[PBEsol, with HSE06's band energies] ordered Mg0.5Cd0.5Te (P-4m2, no. 115): share of electron resistivity from LA and TA phonon scattering (nearest 5%) = 0.00 %, electron momentum scattering time = 52 fs, electron mobility along the highest-mobility axis (full matrix elements) = 580 cm² V⁻¹ s⁻¹, magnitude of the thermoelectric power α for electron doping of 10¹⁸ cm⁻³ within that model = 240 uV/K, n-type density-of-states effective mass from HSE06 bands = 0.15 m₀, μe ⊥ c (tetragonal, trigonal or hexagonal) = 580 cm² V⁻¹ s⁻¹
[PBEsol, with HSE06's band energies] Be2Si2As3P (C2): share of electron resistivity from LA and TA phonon scattering (nearest 5%) = 25 %, electron momentum scattering time = 140 fs, electron mobility along the highest-mobility axis (full matrix elements) = 900 cm² V⁻¹ s⁻¹, magnitude of the thermoelectric power α for electron doping of 10¹⁸ cm⁻³ within that model = 360 uV/K, n-type density-of-states effective mass from HSE06 bands = 0.49 m₀, product of the electron mobility and the 3/2 power of the relative DOS effective mass = 200 cm² V⁻¹ s⁻¹
[PBEsol, with HSE06's band energies] Rb5TbO4 (Pmmn, no. 59): share of electron resistivity from LA and TA phonon scattering (nearest 5%) = 0.00 %, electron momentum scattering time = 9 fs, electron mobility along the highest-mobility axis (full matrix elements) = 37 cm² V⁻¹ s⁻¹, magnitude of the thermoelectric power α for electron doping of 10¹⁸ cm⁻³ within that model = 360 uV/K, n-type density-of-states effective mass from HSE06 bands = 0.45 m₀, product of the electron mobility and the 3/2 power of the relative DOS effective mass = 10 cm² V⁻¹ s⁻¹
[PBEsol, with HSE06's band energies] 1T-PtS2: share of electron resistivity from LA and TA phonon scattering (nearest 5%) = 50 %, electron momentum scattering time = 92 fs, electron mobility along the highest-mobility axis (full matrix elements) = 430 cm² V⁻¹ s⁻¹, magnitude of the thermoelectric power α for electron doping of 10¹⁸ cm⁻³ within that model = 460 uV/K, n-type density-of-states effective mass from HSE06 bands = 1.39 m₀, electron mobility μe parallel to the basal plane = 430 cm² V⁻¹ s⁻¹